Calculated properties

Ca(BH4)2 in P42/m | r2SCAN meta-GGA | hole Frohlich coupling 5.05 | hole polaron binding 210 meV | hole polaron mass 4.5 m_e | mean longitudinal polar phonon 39 meV